{"formula": "Zn2AsBr", "sg": "No. 160", "case": "2D sheet, 3 layers", "xc": "PBE+D3(BJ)", "cleavage energy [J/m²]": 0.3}
{"formula": "SnZrS4", "sg": "No. 10", "case": "2D sheet, 2 layers", "xc": "PBE+D3(BJ)", "cleavage energy [J/m²]": 0.4}
{"formula": "TiPtSe2Te2", "sg": "Cm", "case": "sheet, 3 layers", "xc": "DFT (LDA)", "cleavage energy [J/m²]": 0.4}
{"formula": "CdCl2", "sg": "No. 166", "case": "2D sheet, 2 layers", "xc": "PBEsol+D3", "cleavage energy [J/m²]": 0.3}
{"formula": "WSSe", "sg": "No. 156", "case": "2D sheet, 2 layers", "xc": "r2SCAN+D3(BJ)", "cleavage energy [J/m²]": 0.5}
{"formula": "Pt3S2Se4", "sg": "No. 12", "case": "2D sheet, 1 layer", "xc": "PBE+D3(BJ)", "cleavage energy [J/m²]": 0.6}
{"formula": "rhombohedral BiI3", "case": "2D sheet, 1 layer", "xc": "SevenNet-0+D3(BJ) (machine-learned potential)", "cleavage energy [J/m²]": 0.2}
{"formula": "Bi2Te3", "sg": "No. 166", "case": "2D sheet, 2 layers", "xc": "r2SCAN+rVV10", "cleavage energy [J/m²]": 0.3}
{"formula": "Bi3SbSeTe5", "sg": "No. 6", "case": "2D sheet, 2 layers", "xc": "PET-OMat-S+D3(BJ) (machine-learned potential)", "cleavage energy [J/m²]": 0.4}
{"formula": "Pt2SSe2Te", "sg": "P3m1", "case": "sheet, 1 layer", "xc": "PBE+D3(BJ)", "cleavage energy [J/m²]": 0.8}
{"formula": "In4Se3S", "sg": "No. 12", "case": "2D sheet, 1 layer", "xc": "MACE-MPA-0+D3(BJ) (machine-learned potential)", "cleavage energy [J/m²]": 0.3}
{"formula": "rhombohedral Sb2Se3", "case": "2D sheet, 3 layers", "xc": "PBE+D4", "cleavage energy [J/m²]": 0.4}
{"formula": "Mo3SSe5", "sg": "No. 8", "case": "2D sheet, 1 layer", "xc": "PBE+D3(BJ)", "cleavage energy [J/m²]": 0.5}
{"formula": "HfSnS2Se2", "sg": "Pm", "case": "sheet, 1 layer", "xc": "PBE+D3(BJ)", "cleavage energy [J/m²]": 0.3}
{"formula": "α-SnO", "sg": "P4/nmm", "case": "sheet, 5 layers", "xc": "DFT (LDA)", "cleavage energy [J/m²]": 0.6}
{"formula": "TiSSe", "sg": "No. 156", "case": "2D sheet, 4 layers", "xc": "PBE+D3(BJ)", "cleavage energy [J/m²]": 0.6}
{"formula": "SnCuO2", "sg": "No. 99", "case": "2D sheet, 1 layer", "xc": "PBE+D3(BJ)", "cleavage energy [J/m²]": 0.4}
{"formula": "α-PtO2", "sg": "No. 164", "case": "2D sheet, 1 layer", "xc": "SevenNet-l3i5+D3(BJ) (machine-learned potential)", "cleavage energy [J/m²]": 0.7}
{"formula": "In2TeSe", "sg": "No. 160", "case": "2D sheet, 1 layer", "xc": "r2SCAN+D3(BJ)", "cleavage energy [J/m²]": 0.2}
{"formula": "GaIn5Se5S", "sg": "No. 8", "case": "2D sheet, 1 layer", "xc": "PET-OMat-S+D3(BJ) (machine-learned potential)", "cleavage energy [J/m²]": 0.3}
{"formula": "In2SeS", "sg": "No. 164", "case": "2D sheet, 1 layer", "xc": "PBE+D3(BJ)", "cleavage energy [J/m²]": 0.3}
{"formula": "Hf3S2Se2Te2", "sg": "No. 12", "case": "2D sheet, 2 layers", "xc": "rev-vdW-DF2", "cleavage energy [J/m²]": 0.3}
{"formula": "MoSeTe", "sg": "R3m", "case": "sheet, 2 layers", "xc": "PBE+D3(BJ)", "cleavage energy [J/m²]": 0.6}
{"formula": "VHfS4", "sg": "No. 10", "case": "2D sheet, 1 layer", "xc": "PBE+D3(BJ)", "cleavage energy [J/m²]": 0.5}
{"formula": "Bi2Sb2S3Te3", "sg": "No. 8", "case": "2D sheet, 1 layer", "xc": "PET-OMAD-S+D3(BJ) (machine-learned potential)", "cleavage energy [J/m²]": 0.6}
{"formula": "InBi2SbTe6", "sg": "No. 6", "case": "2D sheet, 2 layers", "xc": "PET-OMat-S+D3(BJ) (machine-learned potential)", "cleavage energy [J/m²]": 0.4}
{"formula": "SnTiHf2S8", "sg": "No. 8", "case": "2D sheet, 2 layers", "xc": "PBE+D3(BJ)", "cleavage energy [J/m²]": 0.4}
{"formula": "FeS", "sg": "No. 129", "case": "2D sheet, 3 layers", "xc": "r2SCAN+rVV10", "remark": "doubtful", "cleavage energy [J/m²]": 0.4}
{"formula": "ZnCdCl4", "sg": "No. 12", "case": "2D sheet, 3 layers", "xc": "PBE+D3(BJ)", "cleavage energy [J/m²]": 0.2}
{"formula": "PbTiCl6", "sg": "R3", "case": "sheet, 2 layers", "xc": "PBE+D3(BJ)", "cleavage energy [J/m²]": 0.2}
{"formula": "3R-MoTe2", "sg": "No. 160", "case": "2D sheet, 1 layer", "xc": "r2SCAN+rVV10", "cleavage energy [J/m²]": 0.3}
{"formula": "SnPbS2", "sg": "No. 11", "case": "2D sheet, 1 layer", "xc": "rev-vdW-DF2", "cleavage energy [J/m²]": 0.5}